Calculated properties

When calcite-type TmBO3 is calculated with hybrid DFT (HSE06) (remark: 4f moments left out), the total spin moment is 0.00 μB per formula unit.
When ScNi2B2C in No. 139 is calculated with DFT (r2SCAN), the total spin moment is 0.00 μB per formula unit.
When AgScMoO5 in No. 15 is calculated with DFT (r2SCAN), the total spin moment is 0.00 μB per formula unit.
When RbNbO(AsO4)Cl in No. 129 is calculated with DFT (r2SCAN), the total spin moment is 0.00 μB per formula unit.
We ran hybrid DFT (HSE06) on FeIr3 in No. 10 and found that its total spin moment is 0.00 μB per formula unit.
When chalcopyrite InGaP2 is calculated with r2SCAN+rVV10, the total spin moment is 0.00 μB per formula unit.
We ran DFT (r2SCAN) on Co4MnSe4 in No. 111 and found that its total spin moment is 5.00 μB per formula unit.
We ran DFT (r2SCAN) on CaNi3Cu2 in No. 191 and found that its total spin moment is 0.60 μB per formula unit.